Calculated properties

[r2SCAN meta-GGA] Ruddlesden–Popper Sr3Ru2O7 (Ccce, #68): magnetic moment at the Ru site = 1.12 Bohr magnetons
[Eliashberg theory (on r²SCAN's linear response, with PBEsol's spin-orbit correction)] AcMg2Cu (Cmcm, #63): Sommerfeld coefficient γ (r2SCAN, SOC-corrected where applicable) = 6.78 mJ/(mol K²), Tc (anisotropic Eliashberg, r2SCAN, any SOC correction included) = 0.0 K, electron-phonon mass enhancement parameter λ = 0.35, isotropic Eliashberg Tc (r2SCAN, SOC-corrected where applicable) = 0.0 K, λ⟨ω²⟩ (r2SCAN, with any SOC correction) = 74 meV², logarithmic moment ω_log of the Eliashberg spectral function at the r2SCAN level, after any spin-orbit correction = 10.1 meV
[r2SCAN meta-GGA] ZrNb2Ge (Cmcm, #63) (remark: metallic, and in good metals electrons carry most of the heat): Pugh's ductility index (B/G) = 2.47, longitudinal wave velocity = 5.55 km/s, shear wave velocity = 2.85 km/s, Debye-averaged speed of sound = 3.19 km/s, ΘD = 359 K, minimum lattice thermal conductivity = 0.89 W m-1 K-1
[r2SCAN meta-GGA] ThTc2Si2 (I4/mmm, #139): Tc NQCC (absolute value) = 28.7 MHz, highest pure quadrupole resonance frequency of technetium = 4.79 MHz, Si-site Vzz = 2.67 ×10²¹ V/m², electric field gradient asymmetry η at the silicon nucleus = 0.00
[r²SCAN+U+rVV10] Co2B6O9ClF2(NO3) (R3, #146): bulk modulus K = 72 GPa
[HSE06+D3(BJ)] InGaSe3 (P2_1/m, #11): calculated minimum direct energy gap = 1.449 eV
[PET-MAD-S 1.6+D3(BJ) (machine-learned potential)] Zn7S2Se3Te2 (R3m, #160): lowest zone-centre optic mode frequency (negative when imaginary) = 28.76 cm⁻¹, lattice thermal conductivity (κxx + κyy + κzz)/3 at 300 K = 11.63 W m-1 K-1, κL perpendicular to c at 300 K = 12.44 W m-1 K-1, κL,c(300 K) = 10.01 W m-1 K-1, average lattice thermal conductivity of the isotopically pure crystal at 300 K = 12.10 W m-1 K-1
[r2SCAN meta-GGA] Sc10Ge4N3 (I4/mmm, #139): 11 component of the elastic stiffness tensor in Voigt notation = 243 GPa, 12 component of the elastic stiffness tensor in Voigt notation = 47.2 GPa, 13 component of the elastic stiffness tensor in Voigt notation = 53.7 GPa, 33 component of the elastic stiffness tensor in Voigt notation = 222 GPa, 44 component of the elastic stiffness tensor in Voigt notation = 59.8 GPa, 66 component of the elastic stiffness tensor in Voigt notation = 74.2 GPa
[HSE06 hybrid DFT] MgO (Fm-3m), Sc on Mg's site next to interstitial H: binding energy (positive = bound) for EF at the VBM = -0.35 eV, binding energy (positive = bound) for EF at midgap = -0.35 eV, binding energy (positive = bound) for EF at the CBM = 1.04 eV, binding energy (positive = bound) for neutral defects = 3.41 eV
[r²SCAN+rVV10] CdZrCl6 (P-31m, #162): energy above the convex hull = 62 meV atom⁻¹, atomisation energy per atom = 3.72 eV atom⁻¹, calculated density = 3.14 g cm⁻³
[r²SCAN with HSE06 band edges] β-CdP2 (P43212), O on P's site, site 8b at 0.02 0.02 0.63, in the growth that favours it most (remark: further charges may be stable): energy of defect formation with the Fermi level at the gap centre = 2.33 eV
[r2SCAN meta-GGA] SrNiSi (P2_13, #198): Sr-site Vzz = -2.52 ×10²¹ V/m², electric field gradient asymmetry η at the strontium nucleus = 0.00, Sr NQCC (absolute value) = 18.6 MHz, highest pure quadrupole resonance frequency of strontium = 3.10 MHz, Ni-site Vzz = 0.97 ×10²¹ V/m², electric field gradient asymmetry η at the nickel nucleus = 0.00
[DFT-LDA] Pt4S3Se3Te2 (Cm, #8), +5.4% [100]/[010] shear strain: density of states within about 0.4 eV of the Fermi energy = 0.335 states/eV per atom
[r2SCAN meta-GGA] Sr2RhTiO6 (Fm-3m, #225): volume-normalised absorption cross-section of a small spherical particle in water over 400–700 nm = 3.6 μm²/μm³, volume-normalised absorption cross-section of a small spherical particle in water over 700–1350 nm = 1.3 μm²/μm³
[r2SCAN meta-GGA] Rh2FeSn (Fm-3m, #225): Im ε_inter at ħω = 0.5 eV = 46, Im ε_inter at ħω = 0.75 eV = 29, Im ε_inter at ħω = 1 eV = 27, Im ε_inter at ħω = 1.25 eV = 26, Im ε_inter at ħω = 1.5 eV = 26, Im ε_inter at ħω = 2 eV = 25
[DFT (PBEsol)] GaBNP (Pmc2_1, #26), neutral V(N), relative to the pure elements, supercell of 32 atoms: defect formation enthalpy ΔHf = 2.70 eV
[r²SCAN+rVV10] Sc6GaTe3S2 (C2/m, #12): bulk modulus K = 79 GPa
[r2SCAN meta-GGA] Rh5IrAl6 (Cmmm): CIE L* = 72, redness (a*) = 2, b* (CIELAB color) = 3, chroma (C*ab) = 3
[r²SCAN+U] Rb3Y3PuO8 (R-3m, #166): Rb-site Vzz = -10.4 ×10²¹ V/m², electric field gradient asymmetry η at the rubidium nucleus = 0.43, Rb NQCC (absolute value) = 33.6 MHz, highest pure quadrupole resonance frequency of rubidium = 17.3 MHz, Y-site Vzz = 10.3 ×10²¹ V/m², electric field gradient asymmetry η at the yttrium nucleus = 0.04
[MS2] WMo3S2Te6 (Imm2), +1% biaxial strain in the (010) plane: CBM effective mass = 0.59 m_0
[r²SCAN+U] Zn2FeRh3O8 (R-3m, #166): rms displacement of O along c at 298 K = 0.070 Å, √⟨u_⊥c²⟩ of O at 298 K = 0.070 Å
[r²SCAN+rVV10] C22H24O16Sm2 (P-1, #2): number of 5d electrons per samarium atom in filled states = 1.1, samarium 5d band centre (filled states only, valence band top at zero) = -3.79 eV, number of 1s electrons per hydrogen atom in filled states = 0.6, hydrogen 1s band centre (filled states only, valence band top at zero) = -5.29 eV, number of 2p electrons per carbon atom in filled states = 2.6, carbon 2p band centre (filled states only, valence band top at zero) = -4.42 eV
[r2SCAN meta-GGA] IrxRh1−xGe (x = 0.75) (Pnma, #62), random mixed crystal: volume per atom = 15.5 A^3/atom
[r2SCAN meta-GGA] AlRhO3 (P6_3/mmc, #194) (remark: without LO-TO splitting): ω_max(Γ) = 718 cm⁻¹